Simulation summary

Nb2MoSe2S4 (#8) by r2SCAN+rVV10 -> energy above hull 12 meV/atom, cohesive energy 5.21 eV/atom, states at Fermi level 0.21 per eV per atom, unenhanced Sommerfeld coefficient 4.50 mJ/(mol K²), density 5.24 g/cm³
Cs2AgCu2Br6 (C2/m) by r2SCAN+U+rVV10 -> energy above hull 37 meV/atom, states at Fermi level 0.21 per eV per atom, unenhanced Sommerfeld coefficient 5.5 mJ/(mol K²), density 4.80 g/cm³
Sc2CoCu (Fm-3m) by DFT-r2SCAN -> energy above hull 40 meV/atom, cohesive energy 4.42 eV/atom, states at Fermi level 0.53 per eV per atom, unenhanced Sommerfeld coefficient 4.96 mJ/(mol K²), density 5.40 g/cm³
Y2CuAu3Al4 (#115) by DFT-r2SCAN -> energy above hull 10 meV/atom, cohesive energy 4.39 eV/atom, states at Fermi level 0.41 per eV per atom, unenhanced Sommerfeld coefficient 9.6 mJ/(mol K²), density 8.25 g/cm³, formation energy with spin-orbit coupling -0.745 eV/atom
BaCuP2 (#63) by DFT-r2SCAN -> energy above hull 102 meV/atom, cohesive energy 3.87 eV/atom, states at Fermi level 0.27 per eV per atom, unenhanced Sommerfeld coefficient 2.56 mJ/(mol K²), density 5.33 g/cm³
Ti3Ni2Cu3 (P-62m) by DFT-r2SCAN -> energy above hull 60 meV/atom, cohesive energy 4.59 eV/atom, states at Fermi level 0.52 per eV per atom, unenhanced Sommerfeld coefficient 9.84 mJ/(mol K²), density 6.97 g/cm³
CoNiAs (#216) by PBEsol+DMFT -> electronic heat capacity coefficient γ 8.334 mJ/(mol K²)
Ca2Ni3Ge2 (#12) by DFT-r2SCAN -> energy above hull 70 meV/atom, cohesive energy 4.14 eV/atom, states at Fermi level 0.45 per eV per atom, unenhanced Sommerfeld coefficient 7.35 mJ/(mol K²), density 5.40 g/cm³
WPdNi4 (#216) by PBEsol+DMFT -> electronic heat capacity coefficient γ 13.806 mJ/(mol K²)
Sr2Ca6Mn7FeO24 (#38) by r2SCAN+U -> energy above hull 60 meV/atom, states at Fermi level 0.08 per eV per atom, unenhanced Sommerfeld coefficient 7.2 mJ/(mol K²), density 4.86 g/cm³
MgV4O10 (#38) by r2SCAN+U -> vibrational entropy (50 K) 21 J/(mol K), vibrational entropy (100 K) 69 J/(mol K), vibrational entropy (200 K) 176 J/(mol K), vibrational entropy (298 K) 272 J/(mol K), vibrational entropy (600 K) 486 J/(mol K), vibrational entropy (1000 K) 664 J/(mol K)
SrLaZn4 (#47) by DFT-r2SCAN -> energy above hull 23 meV/atom, cohesive energy 2.24 eV/atom, states at Fermi level 0.89 per eV per atom, unenhanced Sommerfeld coefficient 12.54 mJ/(mol K²), density 5.63 g/cm³
MgCoGa4 (Pmma) by DFT-r2SCAN -> energy above hull 21 meV/atom, cohesive energy 3.13 eV/atom, states at Fermi level 0.20 per eV per atom, unenhanced Sommerfeld coefficient 2.82 mJ/(mol K²), density 6.35 g/cm³
CePtAl4Ge2 (#166) by DFT-r2SCAN -> energy above hull 0.0 meV/atom, cohesive energy 4.72 eV/atom, states at Fermi level 0.26 per eV per atom, unenhanced Sommerfeld coefficient 4.88 mJ/(mol K²), density 6.04 g/cm³, formation energy with spin-orbit coupling -0.748 eV/atom
Ga2BiAs (#115) by r2SCAN+rVV10 -> energy above hull 68 meV/atom, cohesive energy 3.07 eV/atom, states at Fermi level 0.007 per eV per atom, unenhanced Sommerfeld coefficient 0.068 mJ/(mol K²), density 6.57 g/cm³, formation energy with spin-orbit coupling -0.136 eV/atom
Sc2NiRh3 (R-3m) by DFT-r2SCAN -> energy above hull 53 meV/atom, cohesive energy 5.54 eV/atom, states at Fermi level 0.70 per eV per atom, unenhanced Sommerfeld coefficient 9.90 mJ/(mol K²), density 8.19 g/cm³